First-principles data

When rhombohedral CaSb2SnO6 (No. 146) is calculated with optB88-vdW, the computed smallest direct gap is 3.171 eV.
Measurements on KBr (Fm-3m) find a = 6.6 Å (NaCl type, 298 K). We ran r²SCAN0 on rock-salt KBr and found that its unit-cell parameter a is 6.598 Å.
When SrCaSn2As2 (P4mm) is calculated with r²SCAN+rVV10, the absorption cross section per unit volume of a small sphere in water from 400 to 700 nm is 21 μm²/μm³ and the absorption cross section per unit volume of a small sphere in water from 700 to 1350 nm is 9.4 μm²/μm³.
We ran DFT (PBEsol) on rhombohedral ordered Cd0.25Hg0.75S0.75Se0.25 (No. 160) and found that its heat of formation is -0.3 eV per atom.